alpha-quartz SiO2 (P3221), Cd on Si's site / DD-RSH-CAM / zero phonon line (electron capture at charge -1): 5.29 eV / relaxation energy (electron capture at charge -1): 1.76 eV / mean phonon energy (electron capture at charge -1): 88 meV / classical barrier to nonradiative capture (electron capture at charge -1): 1.77 eV / emission peak if radiative (electron capture at charge -1): 3.53 eV / emission width at 300 K (electron capture at charge -1): 0.96 eV